Simulation summary

* Ni2FeAsO6 (No. 146), at 300 kelvin: r2SCAN+U upper cut-off frequency enclosing 50% of the integrated spectral thermal conductivity κ(ω) for 100 nm grains 116 1/cm, upper cut-off frequency enclosing 90% of the integrated spectral thermal conductivity κ(ω) for 100 nm grains 227 1/cm
* MnTiO3 (No. 63), at 300 kelvin: r2SCAN+U upper cut-off frequency enclosing 50% of the integrated spectral thermal conductivity κ(ω) for 100 nm grains 75 1/cm, upper cut-off frequency enclosing 90% of the integrated spectral thermal conductivity κ(ω) for 100 nm grains 476 1/cm
* FeNbS5 (No. 11), at 600 kelvin: r2SCAN+rVV10 upper cut-off frequency enclosing 50% of the integrated spectral thermal conductivity κ(ω) for 100 nm grains 65 1/cm, upper cut-off frequency enclosing 90% of the integrated spectral thermal conductivity κ(ω) for 100 nm grains 210 1/cm
* B2SeS2 (No. 109), at 600 kelvin: DFT-r2SCAN upper cut-off frequency enclosing 50% of the integrated spectral thermal conductivity κ(ω) for 100 nm grains 113 1/cm, upper cut-off frequency enclosing 90% of the integrated spectral thermal conductivity κ(ω) for 100 nm grains 294 1/cm